DFT results

r²SCAN predicts that FeNi3 [I4/mmm] has a unit cell volume of 86.72 Å³ and a number of formula units Z of 2. r²SCAN gives InAl₂P₃ [No. 156] a unit cell volume of 133.2 Å³ and a number of formula units Z of 1. GGA-PBEsol gives Cu₃AgCd₂Si₂S₄Te₄ [No. 5] a volume of the unit cell (32 atoms) of 749.6 Å³. r²SCAN predicts that LaPt3Al2 [P6/mmm] has a cell volume V (6 atoms) of 108.8 Å³. r²SCAN gives Ba₄Au₃Bi [No. 139] a volume of the conventional unit cell of 548.2 Å³ and a number of formula units Z of 2. SevenNet-0+D3(BJ) (machine-learned potential) predicts that InSeF [C2/m] has a volume of the unit cell (12 atoms) of 243.6 Å³. r2SCAN+rVV10 gives LaBiSnS₅ [No. 58] a conventional cell volume (Z = 4) of 721.0 Å³. r²SCAN predicts that CeOs₄B₄ [No. 86] has a volume of the unit cell of 227.9 Å³ and a number of formula units Z of 2. HSE predicts that K2Pb2S3 [C2/m] has a unit cell volume (14 atoms) of 466.7 Å³. r²SCAN gives V3WC4 [Pm-3m] a cell volume V of 74.72 Å³ and a number of formula units Z of 1. PET-MAD-S 1.6 (machine-learned potential) gives WSiC₂ [No. 156] a unit cell volume (Z = 1) of 45.71 Å³. HSE gives Pb₂Zn₃S₂Se₃ [No. 160] a unit-cell volume (hexagonal axes) of 811.8 Å³, a number of atoms in the cell of 30 and a volume per atom of 27.06 Å³. r²SCAN gives Rh₅CuIn₆ [No. 10] a conventional cell volume (12 atoms) of 198.0 Å³. r²SCAN predicts that YPaPoO6 [Cmcm] has a cell volume of 472.0 Å³ and a number of formula units Z of 4. r²SCAN predicts that Y12Cu5Bi [Immm] has a conventional cell volume of 946.1 Å³ and a number of atoms in the cell of 36. r²SCAN gives SrPbLu2O6 [P21] a volume of the conventional unit cell (Z = 2) of 276.2 Å³.